1. MnTa$_3$S$_6$ in P6$_3$22: r2SCAN density of states at the Fermi energy 0.27 per eV per atom
2. Gd3Au7Sn3 in P63/m: r2SCAN density of states at the Fermi energy 0.41 per eV per atom
3. Pt3Ga5Si in C2/c: r2SCAN density of states at the Fermi energy 0.37 per eV per atom
4. Nb$_3$Fe$_8$Sn in P3m1: r2SCAN density of states at the Fermi energy 0.84 per eV per atom
5. InGaSn$_2$ in P4/mmm: r2SCAN density of states at the Fermi energy 0.47 per eV per atom
6. LiZr$_5$P$_6$ in C2/m: r2SCAN density of states at the Fermi energy 0.33 per eV per atom
7. ZnInGa$_5$ in P4/mmm: r2SCAN density of states at the Fermi energy 0.36 per eV per atom
8. La$_3$Ga$_5$ in Cmcm: r2SCAN density of states at the Fermi energy 0.53 per eV per atom
9. Mg$_3$Zr in Pm$\bar{3}$m: r2SCAN density of states at the Fermi energy 0.71 per eV per atom
10. SrBi$_2$As$_2$ in R$\bar{3}$m: r²SCAN+rVV10 density of states at the Fermi energy 0.30 per eV per atom
11. Sr$_2$Pd$_7$ZnP$_3$ in I$\bar{4}$m2: r2SCAN density of states at the Fermi energy 0.39 per eV per atom
12. Ca$_3$Au$_2$Ge in Cmmm: r2SCAN density of states at the Fermi energy 0.41 per eV per atom
13. YbSn in P4/mmm: r2SCAN density of states at the Fermi energy 0.61 per eV per atom
14. LaPtGe in I4$_1$md: r2SCAN density of states at the Fermi energy 0.57 per eV per atom
15. TaNbMoFe in F$\bar{4}$3m: r2SCAN density of states at the Fermi energy 0.48 per eV per atom
16. ScInSn2 in P4/mmm: r2SCAN density of states at the Fermi energy 0.44 per eV per atom
17. ZrRuRhZn in Pmmm: r2SCAN density of states at the Fermi energy 0.49 per eV per atom
18. Sc$_8$Cu$_2$Ga in C2/m: r2SCAN density of states at the Fermi energy 0.78 per eV per atom
19. LaRu2Ga2C in P4/mmm: r2SCAN density of states at the Fermi energy 0.63 per eV per atom
20. Mg3ZnGa3 in C2/m: r2SCAN density of states at the Fermi energy 0.28 per eV per atom
21. Rb$_4$Np$_3$S$_{10}$ in I4/mmm: r²SCAN+rVV10 density of states at the Fermi energy 0.38 per eV per atom
22. SrMg6Ga2 in P4/mmm: r2SCAN density of states at the Fermi energy 0.35 per eV per atom
23. HfZr in P$\bar{6}$m2: r2SCAN density of states at the Fermi energy 0.68 per eV per atom
24. TiTaPt$_6$ in P4/mmm: r2SCAN density of states at the Fermi energy 0.75 per eV per atom
25. RhPtZnIn in Pmmm: r2SCAN density of states at the Fermi energy 0.24 per eV per atom
26. Ti$_6$ON in P$\bar{3}$1c: r2SCAN density of states at the Fermi energy 0.48 per eV per atom
27. TiFe$_4$Sn in F$\bar{4}$3m: r2SCAN density of states at the Fermi energy 0.36 per eV per atom
28. Sr2Pd4AuSb3 in P-4m2: r2SCAN density of states at the Fermi energy 0.43 per eV per atom
29. Ni$_4$Zn$_5$Ga in C2/m: r2SCAN density of states at the Fermi energy 0.41 per eV per atom
30. La2YRh4Sb3 in P-4m2: r2SCAN density of states at the Fermi energy 0.61 per eV per atom
31. Co$_2$Rh$_3$Pt$_4$ in C2/m: r2SCAN density of states at the Fermi energy 0.89 per eV per atom
32. YRh$_2$Si in P6$_3$/mmc: r2SCAN density of states at the Fermi energy 0.34 per eV per atom